Crystal & Space group & Functional & Result \\
\hline
NaBeAlP$_{2}$ & P2/m & HSE06 & magnetic moment per atom 0.00 μB per atom \\
HfZr$_{2}$Al & Fm-3m & rSCAN & DOS within ~0.2 eV of E$_{F}$ 1.374 states/eV per atom; average electron speed at the Fermi level 2.541 10⁵ m/s \\